Al2S2Se [I4_1md] by PBEsol => unit cell volume 478.8 Å³, number of atoms in the cell 20, volume per atom 23.94 Å³
AgLaSb2 [P4/nmm] by r²SCAN+rVV10 => unit cell volume (8 atoms) 211.4 Å³, volume per atom 26.43 Å³
AlGa2BiN4 [Ama2] by r2SCAN => unit cell volume (Z = 4) 419.2 Å³
Zr8Ir5RhFe2 [Cm] by PET-OMat-S (machine-learned potential) => unit cell volume 577.2 Å³, number of formula units Z 2
ScGa2 [Imma] by r2SCAN => unit cell volume 212.2 Å³, number of formula units Z 4
Y2C electride by PET-OMAD-S (machine-learned potential) => unit cell volume (hexagonal axes) 200.2 Å³, number of atoms in the cell 9, volume per atom 22.24 Å³
Sc21KB24Sb6N6 [P-62m] by PBEsol => unit cell volume (Z = 1) 774.9 Å³
cubic ZrC by CHGNet 0.3.0 (machine-learned potential) => unit cell volume (Z = 4) 105.2 Å³, volume per atom 13.14 Å³
NiFeTi2Sb2 [R3m] by r2SCAN => unit cell volume (hexagonal axes, 18 atoms) 305.5 Å³
FrRbO2 [C2/c] by r²SCAN+rVV10 => unit cell volume 394.1 Å³, number of atoms in the cell 16
bcc Cu by HSE03 => unit cell volume (2 atoms) 24.05 Å³
AlGaInAs3 [Cm] by SevenNet-0 (machine-learned potential) => unit cell volume (12 atoms) 306.3 Å³
NbBiO4 [Cmmm] by r2SCAN => unit cell volume (Z = 2) 169.7 Å³
RuNi3La2Ge4 [P-4m2] by r2SCAN => unit cell volume (10 atoms) 173.5 Å³, volume per atom 17.35 Å³
SnPd8Se15O40 [P1] by HSE06+D3 => unit cell volume (Z = 1) 897.3 Å³, volume per atom 14.02 Å³
Co3HfB2 [P6/mmm] by r2SCAN => unit cell volume (6 atoms) 60.18 Å³
AgSr [Pm-3m] by TM => unit cell volume (Z = 1) 57.81 Å³, volume per atom 28.91 Å³
BiTe [F-43m] by MS1 => unit cell volume (8 atoms) 364.0 Å³
YAg4Ga [Cmmm] by PBEsol => unit cell volume 227.4 Å³, number of formula units Z 2
Zr2SnSrO6 [P4/mmm] by PBE => unit cell volume 145.4 Å³, number of formula units Z 1
Sc2TaRu3 [Cmmm] by r2SCAN => unit cell volume (Z = 4) 385.7 Å³
Cd2Hg2ZnSe2S3 [Cm] by PBEsol => unit cell volume 502.2 Å³, number of formula units Z 2
Mn2F3 [P-3m1] by r²SCAN+U => unit cell volume (Z = 2) 140.9 Å³
Hg8SeTe7 [Pmm2] by SCAN+rVV10 => unit cell volume 530.9 Å³, number of formula units Z 1
Sn3Pd4Mg [I4/mmm] by r2SCAN => unit cell volume 281.3 Å³, number of formula units Z 2, volume per atom 17.58 Å³
AgAsSe [Pnma] by r2SCAN => unit cell volume (Z = 4) 307.0 Å³, volume per atom 25.58 Å³
WHf2B2 [P4/mbm] by revTPSS => unit cell volume (10 atoms) 131.2 Å³
Cu3Ir [R-3m] by r2SCAN => unit cell volume (hexagonal axes, 12 atoms) 149.0 Å³, volume per atom 12.42 Å³
Al6(C3H8N6)F20·2H2O [Fmm2] by r²SCAN+rVV10 => unit cell volume 1823 Å³, number of atoms in the cell 196
Al2CuAgTi2 [P-6m2] by HSEsol+SOC => unit cell volume (6 atoms) 91.41 Å³, volume per atom 15.24 Å³
NaGa2F7 [P1] by r2SCAN => unit cell volume 260.2 Å³, number of atoms in the cell 20, volume per atom 13.01 Å³
NiRhRu2 [P3m1] by PET-OMat-S (machine-learned potential) => unit cell volume 52.95 Å³, number of atoms in the cell 4